Computed values

Crystal & Space group & System & Theory & Remark & Result & observed \\
\hline
Ti4Mo2Si5 & Ibam & - & DFT (r2SCAN) & - & elastic modulus c$_{11}$ 367 GPa; elastic modulus c$_{12}$ 128 GPa; elastic modulus c$_{13}$ 83.4 GPa; elastic modulus c$_{22}$ 369 GPa; elastic modulus c$_{23}$ 92.3 GPa; elastic modulus c$_{33}$ 314 GPa & - \\
La$_{8}$SiBi$_{5}$ & I-4 & - & r²SCAN+rVV10 & - & volume scaling exponent of the magnetic moment 5.30; K 50.0 GPa & - \\
BaSi$_{2}$As$_{2}$ & P4$_{2}$mc & - & r²SCAN+rVV10 shifted to the HSE06 gap & - & calculated onset–gap separation (E$_{onset}$ − E$_{gap}$) 1.04 eV; E$_{onset}$ (direct absorption, α = 10/μm) 2.05 eV; α$_{dir}$(589 nm) 12 per μm; ideal solar conversion efficiency of a 0.5 micron thick PV cell without phonon-assisted absorption 10.8 % & - \\
antifluorite Be$_{2}$B & - & - & rev-vdW-DF2 & - & C33 263 GPa; C44 136 GPa; C66 136 GPa & - \\
KGe$_{3}$As$_{3}$ & Pnma & - & r²SCAN+rVV10 & - & E(VB) − E(VB−1) 0.16 eV & - \\
InCrSbO$_{6}$ & P4$_{2}$nm & - & r²SCAN+U & - & electric field gradient (EFG) V$_{zz}$ at indium nuclei 6.78 ×10²¹ V/m²; η$_{Q}$(In) 0.49; magnitude of e²qQ/h at the In site 127 MHz; highest ν$_{NQR}$(In) 20.7 MHz; electric field gradient (EFG) V$_{zz}$ at chromium nuclei -9.28 ×10²¹ V/m²; η$_{Q}$(Cr) 0.31 & - \\
HgGa$_{4}$As$_{4}$Se & R3m & - & r²SCAN + SOC & The undoped crystal's own electrons and holes change the coefficient by 10 μV/K or more up to 10¹⁸ per cm³ at 600 K and up to 10¹⁹ at 900 K, and the second set's often at heavier doping and lower temperature too. Those values, of which some even have their sign reversed, hang on the gap, and on giving electrons and holes the same relaxation time. r2SCAN usually makes a gap too narrow. HSE06 gives these bands a gap of 0.90 eV & intrinsic conductivity per unit relaxation time (σ/τ) at T = 300 K 7.9e-05 ×10¹⁸ per Ω m s; intrinsic conductivity per unit relaxation time (σ/τ) at T = 600 K 0.025 ×10¹⁸ per Ω m s; intrinsic conductivity per unit relaxation time (σ/τ) at T = 900 K 0.21 ×10¹⁸ per Ω m s & - \\
CaGa$_{2}$ & P6$_{3}$/mmc & holes & r²SCAN + SOC & The undoped crystal's own electrons and holes change the coefficient by 10 μV/K or more up to 10²⁰ per cm³ at 300 K, up to 10²⁰ at 600 K and up to 10²¹ at 900 K, and the second set's often at heavier doping and lower temperature too. Those values, of which some even have their sign reversed, hang on the overlap, and on giving electrons and holes the same relaxation time. r2SCAN can close a real gap. HSE06 gives these bands no gap & Seebeck coefficient α for a doping density of 1e+18/cm³ at 300 K -12 uV/K; Seebeck coefficient α for a doping density of 1e+19/cm³ at 300 K -12 uV/K; Seebeck coefficient α for a doping density of 1e+20/cm³ at 300 K -10 uV/K; Seebeck coefficient α for a doping density of 1e+21/cm³ at 300 K 14 uV/K & - \\
In$_{2}$Se$_{3}$ & Cc & - & hybrid DFT (HSE06) & - & calculated E$_{g}$ 1.5 eV & In2Se3 (phase not stated): band gap = 1.3 eV (indirect, bulk) \\
P4$_{2}$/n Ag$_{4}$SiO$_{4}$(101)/P6$_{3}$mc MgTe(10-10) heterojunction & - & - & r²SCAN+rVV10 with HSE06 band edges & - & valence-band offset (Ag$_{4}$SiO$_{4}$ minus MgTe) -0.16 eV; conduction-band offset (Ag$_{4}$SiO$_{4}$ minus MgTe) -1.48 eV & - \\
Sr$_{2}$ZnUO$_{6}$ & P2$_{1}$/c & - & DFT-PBEsol & - & V/N 14 Å^3/atom & - \\
BaCoP$_{2}$O$_{7}$ & P2$_{1}$/c & - & r²SCAN+U & - & Ba 5p orbital occupancy per atom 5.9; barycentre of the filled part of the Ba 5p band referenced to the valence band edge E$_{v}$ -10.37 eV; Co 3d orbital occupancy per atom 7.2; barycentre of the filled part of the Co 3d band referenced to the valence band edge E$_{v}$ -2.45 eV; P 3p orbital occupancy per atom 1.1; barycentre of the filled part of the P 3p band referenced to the valence band edge E$_{v}$ -5.67 eV & - \\
TaNbW$_{14}$ & Cmmm & - & DFT (r2SCAN) & - & V/N 16 Å^3/atom & - \\
GeSeS & I2$_{1}$2$_{1}$2$_{1}$ & temperature: 300 & r²SCAN+rVV10 & - & lattice thermal conductivity along [001] at 300 K obtained by solving the BTE with r2SCAN force constants 5.54 W m⁻¹ K⁻¹ & - \\
CsMnICl$_{2}$ & R-3m & - & r²SCAN+U+rVV10 & - & net magnetic moment μ 0.0 μB per atom & - \\
YScO3 & Pnma & Zr on Sc's site & r²SCAN with HSE06 band edges & further charges may be stable & ZPL (h⁺ capture at q = -2) 5.28 eV; reorganisation energy λ for hole capture by a centre of charge -2 0.62 eV; ⟨ħω⟩ (h⁺ capture, initial q = -2) 69 meV; vertical emission energy for radiative hole capture by the -2 state 4.66 eV; emission FWHM at 300 K for hole capture in charge state -2 0.52 eV & - \\